Calculations on K3Cd2RhO6 (space group C2/m) with r2SCAN yield an E_hull of 0.0 meV per atom, a cohesion energy of 3.54 eV atom⁻¹, a DOS(EF) of 0.17 per eV per atom, a bare electronic specific heat coefficient γ of 4.8 mJ/(mol K²) and a ρ of 5.25 g/cc. Calculations on MnCr2VTe6 (space group No. 146) with r2SCAN+rVV10 yield an E_hull of 64 meV per atom, a cohesion energy of 3.54 eV atom⁻¹, a DOS(EF) of 0.48 per eV per atom, a bare electronic specific heat coefficient γ of 11.2 mJ/(mol K²), a ρ of 6.38 g/cc and a heat of formation with spin-orbit effects included of -0.442 eV atom⁻¹. With r2SCAN, we obtain for W3Al2GeSi3 (space group C2) an E_hull of 34 meV per atom, a cohesion energy of 5.63 eV atom⁻¹, a DOS(EF) of 0.40 per eV per atom, a bare electronic specific heat coefficient γ of 8.55 mJ/(mol K²), a ρ of 9.93 g/cc and a heat of formation with spin-orbit effects included of -0.167 eV atom⁻¹. With r2SCAN, we obtain for Ti4CuZn3 (space group P4/mmm) an E_hull of 20 meV per atom, a cohesion energy of 3.59 eV atom⁻¹, a DOS(EF) of 0.55 per eV per atom, a bare electronic specific heat coefficient γ of 10.32 mJ/(mol K²) and a ρ of 6.21 g/cc. With r2SCAN, we obtain for LaCe2YS4 (space group No. 10) an E_hull of 12 meV per atom, a cohesion energy of 5.82 eV atom⁻¹, a DOS(EF) of 0.70 per eV per atom, a bare electronic specific heat coefficient γ of 13.12 mJ/(mol K²) and a ρ of 5.54 g/cc. Calculations on Mg2NiIr (space group No. 225) with r2SCAN yield an E_hull of 62 meV per atom, a cohesion energy of 4.05 eV atom⁻¹, a DOS(EF) of 0.40 per eV per atom, a bare electronic specific heat coefficient γ of 3.80 mJ/(mol K²), a ρ of 8.75 g/cc and a heat of formation with spin-orbit effects included of -0.236 eV atom⁻¹. Calculations on In2SnBi2 (space group No. 12) with r2SCAN+rVV10 yield an E_hull of 124 meV per atom, a cohesion energy of 2.68 eV atom⁻¹, a DOS(EF) of 0.42 per eV per atom, a bare electronic specific heat coefficient γ of 4.95 mJ/(mol K²), a ρ of 8.74 g/cc and a heat of formation with spin-orbit effects included of 0.096 eV atom⁻¹. Calculations on TiNbAs (space group No. 62) with r2SCAN yield an E_hull of 0.0 meV per atom, a cohesion energy of 5.47 eV atom⁻¹, a DOS(EF) of 0.49 per eV per atom, a bare electronic specific heat coefficient γ of 3.45 mJ/(mol K²) and a ρ of 7.16 g/cc. Calculations on VWMo4 (space group No. 65) with r2SCAN yield an E_hull of 0.0 meV per atom, a cohesion energy of 5.94 eV atom⁻¹, a DOS(EF) of 0.46 per eV per atom, a bare electronic specific heat coefficient γ of 6.54 mJ/(mol K²), a ρ of 11.21 g/cc and a heat of formation with spin-orbit effects included of -0.077 eV atom⁻¹. Calculations on La8Rh2C (space group No. 12) with r2SCAN yield an E_hull of 57 meV per atom, a cohesion energy of 4.89 eV atom⁻¹, a DOS(EF) of 0.90 per eV per atom, a bare electronic specific heat coefficient γ of 23.3 mJ/(mol K²) and a ρ of 6.47 g/cc. Calculations on Sb16S3 (space group No. 166) with r2SCAN+rVV10 yield an E_hull of 41 meV per atom, a cohesion energy of 2.88 eV atom⁻¹, a DOS(EF) of 0.11 per eV per atom, a bare electronic specific heat coefficient γ of 4.9 mJ/(mol K²), a ρ of 6.18 g/cc and a heat of formation with spin-orbit effects included of -0.040 eV atom⁻¹. With r2SCAN, we obtain for MgAg5Ga6 (space group No. 12) an E_hull of 73 meV per atom, a cohesion energy of 2.73 eV atom⁻¹, a DOS(EF) of 0.29 per eV per atom, a bare electronic specific heat coefficient γ of 8.2 mJ/(mol K²) and a ρ of 7.80 g/cc.